Calculations on Ce2(CN2)N2 [P-3m1] (at T = 300 K) with r²SCAN yield a heat capacity at constant volume (Cv) of 2.03 MJ/(m³ K).
With r²SCAN, we obtain for La3PdGa5O14 [P321] (at T = 300 K) a heat capacity at constant volume (Cv) of 2.43 MJ/(m³ K) and a cubic force at classical thermal amplitudes (% of harmonic) of 16.
Calculations on YScGe2O7 [C2] (at 300 K) with r²SCAN yield a heat capacity at constant volume (Cv) of 2.33 MJ/(m³ K).
Calculations on BaSeO4 [I41/a] (at T = 300 K) with r²SCAN yield a heat capacity at constant volume (Cv) of 1.98 MJ/(m³ K).
Calculations on Sr2MgWO6 [I4/m] (at T = 300 K) with r²SCAN yield a heat capacity at constant volume (Cv) of 2.63 MJ/(m³ K) and a cubic force at classical thermal amplitudes (% of harmonic) of 14.
Calculations on LaTaON2 [Pmc21] (at 300 K) with r²SCAN yield a heat capacity at constant volume (Cv) of 2.46 MJ/(m³ K) and a cubic force at classical thermal amplitudes (% of harmonic) of 13.
Calculations on Ca5(PO4)3F [P63/m] (at 300 K) with r²SCAN yield a heat capacity at constant volume (Cv) of 2.34 MJ/(m³ K).